{"formula": "Ag2TlGaSSe3", "sg": "P1", "xc": "r2SCANh", "volume of the conventional unit cell (Z = 1) [Å³]": 207.5}
{"formula": "chalcopyrite magnesium silicon diphosphide", "xc": "HSEsol", "unit cell volume (16 atoms) [Å³]": 327.3, "volume per atom [Å³]": 20.46}
{"formula": "RbNaLiBr3", "sg": "C2/m", "xc": "r2SCAN+rVV10", "cell volume V (24 atoms) [Å³]": 712.3}
{"formula": "RuCoAl2", "sg": "P4/mmm", "xc": "PBEsol", "unit cell volume (4 atoms) [Å³]": 49.28}
{"formula": "K2PaSi3O9", "sg": "P6_3/m", "xc": "r²SCAN", "volume of the unit cell [Å³]": 462.3, "number of atoms in the cell": 30}
{"formula": "Sr2Cu2HgO2Se2", "sg": "I4/mmm", "xc": "PBEsol", "unit cell volume [Å³]": 327.9, "number of atoms in the cell": 18}
{"formula": "orthorhombic perovskite strontium tin oxide", "sg": "Pnma", "xc": "PBE", "conventional cell volume (Z = 4) [Å³]": 275.7}
{"formula": "Y2O2IBr", "sg": "C2/m", "xc": "r2SCAN+D3(BJ)", "unit cell volume [Å³]": 535.7, "number of formula units Z": 4}
{"formula": "Th3Ga2", "sg": "P4/mbm", "xc": "PBE", "volume of the conventional unit cell [Å³]": 270.8, "number of atoms in the cell": 10}
{"formula": "ordered Cd0.5Zn0.5O", "sg": "P3m1", "xc": "PET-MAD-S 1.6 (machine-learned potential)", "unit-cell volume [Å³]": 55.59, "number of atoms in the cell": 4}
{"formula": "Zr6RuInSi", "sg": "P-6", "xc": "r2SCAN-L", "volume of the unit cell [Å³]": 188.2, "number of atoms in the cell": 9}
{"formula": "HgZnTe2", "sg": "P3m1", "xc": "WC", "unit-cell volume [Å³]": 125.4, "number of formula units Z": 1}
{"formula": "VWS4", "sg": "Amm2", "xc": "HSE06+D3(BJ)", "remark": "doubtful", "conventional cell volume (12 atoms) [Å³]": 196.8, "volume per atom [Å³]": 16.40}
{"formula": "Ge5C", "sg": "I-4m2", "xc": "PBEsol", "unit cell volume [Å³]": 225.5, "number of formula units Z": 2}
{"formula": "TeCl", "sg": "C2/m", "xc": "r2SCAN+D4", "conventional cell volume (16 atoms) [Å³]": 479.8}
{"formula": "MnNiIrSn", "sg": "Pmmm", "xc": "MS-B86bl", "unit-cell volume (Z = 1) [Å³]": 58.28, "volume per atom [Å³]": 14.57}